Simulation summary

According to DFT (PBEsol), NdNiGe (I4<sub>1</sub>md) (remark: 4f moments left out) has a total spin moment of 0.00 μB/formula unit.

At the DFT-LDA level, CsVSSe<sub>2</sub> (P-1) shows a total spin moment of 0.37 μB per formula unit.

At the HSEsol level, Mg<sub>8</sub>Sn<sub>8</sub>Sb<sub>15</sub>Se (C2) shows a magnetic moment of 0.00 μB per formula unit.

At the rVV10 level, MnNiSTe (R3m) (remark: other calculations of this phase find no net moment) shows a magnetic moment of 3.46 μB per formula unit.